Computed values

Crystal & Space group & System & Method & Defect formation energy with E$_F$ halfway between the VBM and CBM [eV] \\
\hline
C1 F2 Sc2 & P-3m1 & S substitutional on F (S$_\text{F}$), growth conditions giving the lowest defect formation energy & r2SCAN+rVV10 with HSE06 band edges & 2.25 \\